First-principles data

Compound & Symmetry & experimental value & Functional & Result \\
\hline
Ti3TaC4 & Pm-3m & - & DFT (r2SCAN) & mean linear CTE at 300 K 5.6 ppm/K; mean CLTE, 300 K to 1000 K 7.0 ppm/K; coefficient of thermal expansion at 300 K in the full quasiharmonic approximation 5.7 ppm/K; average Gruneisen parameter at 300 K 1.67; thermal pressure slope αV·KT at 300 K 4.7 MPa/K; zero-point lattice expansion ΔV/V 0.67 % of volume \\
CaNiGe₂ & Cmcm & - & DFT (r2SCAN) & mean linear CTE at 300 K 14.0 ppm/K; coefficient of thermal expansion at 300 K in the full quasiharmonic approximation 15.0 ppm/K; thermal expansivity due to electrons 0.2 ppm/K; average Gruneisen parameter at 300 K 1.58; thermal pressure slope αV·KT at 300 K 3.4 MPa/K; zero-point lattice expansion ΔV/V 0.55 % of volume \\
ZnGaAlO₄ & Imma & - & DFT (r2SCAN) & mean linear CTE at 300 K 6.3 ppm/K; mean CLTE, 300 K to 1000 K 8.0 ppm/K; coefficient of thermal expansion at 300 K in the full quasiharmonic approximation 6.4 ppm/K; average Gruneisen parameter at 300 K 1.24; thermal pressure slope αV·KT at 300 K 3.7 MPa/K; zero-point lattice expansion ΔV/V 0.83 % of volume \\
zinc-blende AlAs & F-43m & linear thermal expansion coefficient 5.2 10⁻⁶/K (sphalerite, 300 to 1100 K, mean, from lattice parameter data), Grüneisen parameter 0.66 (high-temperature value, thermal expansion) & DFT (r2SCAN) & mean linear CTE at 300 K 4.5 ppm/K; mean CLTE, 300 K to 1000 K 5.3 ppm/K; coefficient of thermal expansion at 300 K in the full quasiharmonic approximation 4.6 ppm/K; average Gruneisen parameter at 300 K 0.63; thermal pressure slope αV·KT at 300 K 1.0 MPa/K; zero-point lattice expansion ΔV/V 0.43 % of volume \\